First-principles data

[GGA-PBEsol] double perovskite BiBr6Cs2Na: unit cell volume (40 atoms) = 1469 Å³